We ran r2SCAN on trigonal YScAu2Si2 in P3m1 and found that its colour CIELAB (L*) is 80, its colour CIELAB (a*) is 0.00, its colour CIELAB (b*) is 4 and its colour CIELAB (C*) is 4.
When K4H3F in Pm-3m is calculated with HSE06, the calculated band gap is 4.5 eV.